Computed values

Nd3BeCrS7 (space group P63), at 300 K | DFT-r2SCAN | force from third-order IFCs as % of that from second-order IFCs at classical thermal displacements 18 | four-phonon share of heat-carrying phonon scattering in per cent 4 | percentage of lattice thermal conductivity from wave-like tunnelling 8